DFT results

r²SCAN gives MnCo2PtN (P4/mmm, no. 123) a heat of formation of -0.28 eV atom⁻¹.